{"formula": "Ni₄SiO₇", "sg": "P6₃", "xc": "PBE+U", "conventional cell volume [Å³]": 244.1, "number of atoms in the cell": 24}
{"formula": "GdNi2Hg", "sg": "Pmma", "xc": "r2SCAN", "conventional cell volume [Å³]": 139.7, "number of atoms in the cell": 8}
{"formula": "Zr₅InBi₃", "sg": "P6₃/mcm", "xc": "r2SCAN", "unit cell volume [Å³]": 416.3, "number of atoms in the cell": 18, "volume per atom [Å³]": 23.13}
{"formula": "Ti₂TaGe₆", "sg": "C222", "xc": "HSE06", "unit cell volume (Z = 2) [Å³]": 282.3}
{"formula": "C₁₅H₁₃N₃", "sg": "P2₁", "xc": "r²SCAN+rVV10", "unit cell volume [Å³]": 580.9, "number of formula units Z": 2, "volume per atom [Å³]": 9.370}
{"formula": "BiTaSe4", "sg": "Cmmm", "xc": "PBEsol", "volume of the conventional unit cell [Å³]": 329.9, "number of formula units Z": 2, "volume per atom [Å³]": 27.50}
{"formula": "CrTi₂O₆", "sg": "P4₂/mnm", "xc": "r2SCAN", "volume of the conventional unit cell [Å³]": 181.3, "number of atoms in the cell": 18, "volume per atom [Å³]": 10.07}
{"formula": "Co₄Cu₃", "sg": "R3̄m", "xc": "EAM (force field)", "unit cell volume (hexagonal axes) [Å³]": 240.2, "number of atoms in the cell": 21, "volume per atom [Å³]": 11.44}
{"formula": "Li₂PdO₂", "sg": "Immm", "xc": "SevenNet-l3i5 (machine-learned potential)", "unit cell volume [Å³]": 107.8, "number of atoms in the cell": 10}
{"formula": "Mg₃Pd₃In", "sg": "R3̄m", "xc": "PBEsol", "conventional cell volume (hexagonal axes) [Å³]": 376.2, "number of atoms in the cell": 21, "volume per atom [Å³]": 17.92}
{"formula": "InGeO₃", "sg": "P3̄1m", "xc": "PET-MAD-S 1.6+D3(BJ) (machine-learned potential)", "volume of the conventional unit cell (10 atoms) [Å³]": 144.6}
{"formula": "PbIn₂ZrO₆", "sg": "R32", "xc": "SevenNet-l3i5+D3(BJ) (machine-learned potential)", "unit-cell volume (hexagonal axes) [Å³]": 409.3, "number of atoms in the cell": 30}
{"formula": "fluorite CdF₂", "sg": "Fm3̄m", "xc": "PBEsol+D3(BJ)", "unit-cell volume [Å³]": 155.1, "number of atoms in the cell": 12}
{"formula": "MgZnSe₂", "sg": "R3̄m", "xc": "PET-MAD-S 1.6 (machine-learned potential)", "cell volume (hexagonal axes, 12 atoms) [Å³]": 236.9}
{"formula": "rock-salt CaO", "xc": "vdW-DF-cx", "unit cell volume (Z = 4) [Å³]": 108.8, "volume per atom [Å³]": 13.60}
{"formula": "TaTiWMo5", "sg": "P42/mmc", "xc": "EAM (force field)", "cell volume V [Å³]": 257.7, "number of formula units Z": 2}